{"formula": "O1-nickel dioxide", "case": "Ni 2p core electrons, reference: NiAl, in space group 221", "xc": "DFT-r2SCAN", "VBM-referenced binding energy (BE) [eV]": 854.54, "binding energy shift ΔEB [eV]": 1.74, "initial-state contribution to the binding energy shift [eV]": 1.20, "core-hole screening contribution to the binding energy shift [eV]": 0.53}
{"formula": "GaAlP2", "sg": "R3m", "case": "Ga 2p core level, reference: gallium, in space group 64", "xc": "DFT-r2SCAN", "VBM-referenced binding energy (BE) [eV]": 1116.30, "binding energy shift ΔEB [eV]": -0.10, "initial-state contribution to the binding energy shift [eV]": -0.81, "core-hole screening contribution to the binding energy shift [eV]": 0.71}
{"formula": "K2NiF4-type Ca2GeO4", "sg": "I4/mmm", "case": "O 1s core level", "xc": "DFT-HSE06", "VBM-referenced binding energy (BE) [eV]": 526.91}
{"formula": "pyrochlore scandium disilicate", "case": "O 1s core electrons, reference: IrO2, in space group 136", "xc": "DFT-r2SCAN", "VBM-referenced binding energy (BE) [eV]": 528.82, "binding energy shift ΔEB [eV]": -1.18, "initial-state contribution to the binding energy shift [eV]": -3.34, "core-hole screening contribution to the binding energy shift [eV]": 2.15}
{"formula": "Mg3MoN4", "sg": "Pmn21", "case": "Mg 2p3/2 core electrons", "xc": "DFT-HSE06", "VBM-referenced binding energy (BE) [eV]": 47.31}
{"formula": "Ge4Se3S", "sg": "P-1", "case": "S 2p3/2 core electrons", "xc": "DFT-HSE06", "VBM-referenced binding energy (BE) [eV]": 161.13}
{"formula": "GaAlSb2", "sg": "P-4m2", "case": "Al 2p3/2 core level", "xc": "DFT-HSE06", "VBM-referenced binding energy (BE) [eV]": 73.00}
{"formula": "chalcopyrite copper aluminum ditelluride", "case": "Te 3d5/2 core electrons", "xc": "DFT-HSE06", "VBM-referenced binding energy (BE) [eV]": 569.59}
{"formula": "SrZnO2", "sg": "Pnma", "case": "Sr 3d5/2 core level", "xc": "DFT-HSE06", "VBM-referenced binding energy (BE) [eV]": 129.70}
{"formula": "In7AlAs8", "sg": "F-43m", "case": "As 3d core level, reference: arsenic, in space group 166", "xc": "DFT-r2SCAN", "VBM-referenced binding energy (BE) [eV]": 40.14, "binding energy shift ΔEB [eV]": -1.56, "initial-state contribution to the binding energy shift [eV]": -1.77, "core-hole screening contribution to the binding energy shift [eV]": 0.21}
{"formula": "barium germanate (BaGeO3)", "sg": "P212121", "case": "Ge 3d core electrons, reference: germanium, in space group 227", "xc": "DFT-r2SCAN", "VBM-referenced binding energy (BE) [eV]": 28.20, "binding energy shift ΔEB [eV]": -1.16, "initial-state contribution to the binding energy shift [eV]": -2.46, "core-hole screening contribution to the binding energy shift [eV]": 1.30}
{"formula": "chalcopyrite CdSnP2", "sg": "I-42d", "case": "Cd 3d5/2 core level", "xc": "DFT-HSE06", "VBM-referenced binding energy (BE) [eV]": 401.92}